Calculated properties

r2SCAN meta-GGA predicts that RbGeF2Cl (P21/m) has a volume of the conventional unit cell of 240.1 Å³ and a number of atoms in the cell of 10.
r2SCAN meta-GGA predicts that Sr3Ti2RuO9 (P-3m1) has a volume of the conventional unit cell (15 atoms) of 179.7 Å³ and a volume per atom of 11.98 Å³.
r2SCAN meta-GGA predicts that RuNiGe2 (P2_1) has a volume of the conventional unit cell of 107.3 Å³ and a number of atoms in the cell of 8.
r2SCAN+rVV10 gives HgCd2BeTe4 (I-42m) a volume of the conventional unit cell of 496.3 Å³ and a number of formula units Z of 2.
SevenNet-0 (machine-learned potential) gives PtNiSi (F-43m) a volume of the conventional unit cell of 170.9 Å³, a number of atoms in the cell of 12 and a volume per atom of 14.24 Å³.
r2SCAN meta-GGA gives MgPdCd2 (I4/mmm) a volume of the conventional unit cell (8 atoms) of 144.0 Å³.
PET-MAD-S 1.6 (machine-learned potential) predicts that Mg4CuPdGe2 (P-6m2) has a volume of the conventional unit cell (8 atoms) of 142.1 Å³ and a volume per atom of 17.77 Å³.
MACE-MPA-0 (machine-learned potential) gives Ti2N2O (P-3m1) a volume of the conventional unit cell (Z = 1) of 51.16 Å³ and a volume per atom of 10.23 Å³.
r2SCAN meta-GGA gives Ba4CuAu3 (Pmm2) a volume of the conventional unit cell of 268.2 Å³ and a number of atoms in the cell of 8.
DFT (PBEsol) gives MAX-phase Nb2CGa a volume of the conventional unit cell (8 atoms) of 113.2 Å³.
DFT (PBEsol) predicts that CoNbO4 (Cmmm) has a volume of the conventional unit cell of 120.4 Å³ and a number of formula units Z of 2.
DFT-LDA predicts that Pb3HgS4 (P4/mmm) has a volume of the conventional unit cell of 192.5 Å³ and a number of atoms in the cell of 8.
PBE+rVV10L gives 4H-germanium (P6_3/mmc) a volume of the conventional unit cell of 191.3 Å³, a number of atoms in the cell of 8 and a volume per atom of 23.91 Å³.
DFT-LDA predicts that GaSbSe2Te (R3m) has a volume of the conventional unit cell (hexagonal axes, 15 atoms) of 370.7 Å³.
DFT (PBEsol) gives La2Au3Al4Ge (P-4m2) a volume of the conventional unit cell (10 atoms) of 202.5 Å³ and a volume per atom of 20.25 Å³.
revPBE+D3(BJ) gives rock-salt aluminium nitride a volume of the conventional unit cell (Z = 4) of 63.92 Å³.
r2SCAN+rVV10 predicts that MgHfN2 (I4_1/amd) has a volume of the conventional unit cell (Z = 4) of 177.3 Å³ and a volume per atom of 11.08 Å³.
CAM-B3LYP+SOC gives LaBiGa2O6 (R3) a volume of the conventional unit cell (hexagonal axes, 30 atoms) of 359.2 Å³.
r2SCAN meta-GGA predicts that Li2Mg2InGaO6 (C2) has a volume of the conventional unit cell of 228.4 Å³ and a number of formula units Z of 2.
r2SCAN meta-GGA gives LaNiGa2 (C2/m) a volume of the conventional unit cell of 632.3 Å³ and a number of atoms in the cell of 32.
r2SCAN+rVV10 gives Tl3CeSc2S6 (C2/m) a volume of the conventional unit cell of 590.4 Å³, a number of atoms in the cell of 24 and a volume per atom of 24.60 Å³.
r2SCAN+rVV10 predicts that Rb8H3S (R-3m) has a volume of the conventional unit cell (hexagonal axes) of 1688 Å³ and a number of formula units Z of 3.
r2SCAN meta-GGA predicts that L10 CoPt has a volume of the conventional unit cell (2 atoms) of 26.70 Å³ and a volume per atom of 13.35 Å³.
DFT (PBEsol) predicts that K2NaLiTe2 (P-4m2) has a volume of the conventional unit cell of 191.3 Å³, a number of formula units Z of 1 and a volume per atom of 31.89 Å³.
PET-MAD-S 1.6 (machine-learned potential) gives TaNb2W5 (Amm2) a volume of the conventional unit cell (Z = 4) of 534.0 Å³ and a volume per atom of 16.69 Å³.
DFT (PBE) predicts that HfTiZr2S8 (C222) has a volume of the conventional unit cell of 560.3 Å³ and a number of formula units Z of 2.
HISS predicts that PdMn8 (I4/mmm) has a volume of the conventional unit cell (18 atoms) of 196.0 Å³.
HSE06 hybrid DFT predicts that PtGe4 (P3121) has a volume of the conventional unit cell of 267.7 Å³ and a number of atoms in the cell of 15.
rSCAN predicts that rock-salt rubidium fluoride (Fm-3m) has a volume of the conventional unit cell (Z = 4) of 176.6 Å³ and a volume per atom of 22.08 Å³.
DFT (PBEsol) predicts that Mg2YCSb (P4/mmm) has a volume of the conventional unit cell of 95.90 Å³ and a number of atoms in the cell of 5.
DFT (PBE) gives PdCo3 (R-3m) a volume of the conventional unit cell (hexagonal axes, Z = 3) of 146.0 Å³ and a volume per atom of 12.17 Å³.
r2SCAN meta-GGA predicts that lithium niobate-type magnesium titanium trioxide has a volume of the conventional unit cell (hexagonal axes, 30 atoms) of 305.7 Å³.